{"formula": "Al2V4O9", "sg": "P-3c1, trigonal", "xc": "r²SCAN", "bulk modulus [GPa]": 232}
{"formula": "Ni2Si", "sg": "Pnma", "case": "-2.25% biaxial strain in the (100) plane, other dimensions held", "measured": "unstrained Ni2Si (Pnma): band gap = 0 eV (metallic, no gap)", "xc": "HSE06", "calculated band gap [eV]": 0.00}
{"formula": "ScGe2SbTe5", "sg": "P3m1, trigonal", "case": "at 1 GPa", "xc": "LDA", "remark": "doubtful", "electron effective mass [m_e]": 0.82}
{"formula": "VRh on SiGe (110)", "xc": "r²SCAN with HSE06 band edges", "remark": "this method failed its lab check", "electron barrier [eV]": 0.72, "hole barrier [eV]": 0.31}